First-principles data

With DFT-PBE, we obtain for β-tin Ge in I41/amd a conventional cell volume (4 atoms) of 78.95 Å³ and a volume per atom of 19.74 Å³.
Calculations on Ti2BiKO6 in I-42m with SevenNet-0 (machine-learned potential) yield a conventional cell volume (Z = 2) of 241.6 Å³.
Calculations on Ga7AlAs8 in Pm with DFT-r2SCAN yield a conventional cell volume (16 atoms) of 364.3 Å³.
With DFT-r2SCAN, we obtain for Li2Rb2SiO4 in P-1 a conventional cell volume of 255.6 Å³ and a number of atoms in the cell of 18.